DFT results

| Crystal | Symmetry | Functional | Result |
|---|---|---|---|
| HfVTi$_2$N$_4$ | Pmm2 | PBEsol | conventional cell volume (Z = 1) 77.05 Å³ |
| SrCaPtAg | C2 | PBEsol | conventional cell volume (Z = 2) 204.6 Å³ |
| Sr | Fm-3m | PET-OMAD-S (machine-learned potential) | conventional cell volume (4 atoms) 207.9 Å³ |
| KHf$_2$N$_3$ | P$\bar{3}$m1 | r2SCAN | conventional cell volume (6 atoms) 83.04 Å³ |
| ScVO4 | Cmcm | vdW-DF3-opt1 | conventional cell volume 308.3 Å³; number of formula units Z 4 |
| Nb$_{18}$O$_{19}$ | P4/mmm | r2SCANh | conventional cell volume (37 atoms) 452.9 Å³ |
| Sc$_2$MgO | P6$_3$/mmc | r2SCAN+rVV10 | conventional cell volume (8 atoms) 138.1 Å³ |
| NbNi$_6$Ga | P4/mmm | MACE-MPA-0 (machine-learned potential) | conventional cell volume 95.47 Å³; number of formula units Z 1 |
| MgSiAsP | I212121 | r2SCAN+rVV10 | conventional cell volume 350.5 Å³; number of formula units Z 4; volume per atom 21.91 Å³ |
| Ba$_2$P$_2$TeO$_9$ | P$\bar{1}$ | r2SCAN | conventional cell volume 430.9 Å³; number of formula units Z 2 |
| ruthenium monoboride (RuB) | P6$_3$/mmc | mBEEF | conventional cell volume 39.75 Å³; number of formula units Z 2; volume per atom 9.937 Å³ |
| rock-salt AgBr | Fm-3m | optB86b-vdW | conventional cell volume (Z = 4) 190.2 Å³ |
| bismuth thiobromide (BiSBr) | P2$_1$/m | MACE-MPA-0+D3(BJ) (machine-learned potential) | conventional cell volume 182.2 Å³; number of formula units Z 2 |
| Nb$_5$N$_6$ | P6$_3$/mcm | r2SCAN | conventional cell volume (22 atoms) 244.5 Å³ |
| hexagonal gallium mononitride | - | LDA | conventional cell volume (Z = 2) 44.32 Å³ |
| Cu$_2$SiO$_3$ | Cmc2$_1$ | PBEsol | conventional cell volume (Z = 4) 282.8 Å³ |